Simulation summary

At the DFT (r2SCAN) level, gallium boride (Ga7B3) (space group R-3, #148) shows a magnetic moment per atom of 0.00 μB per atom.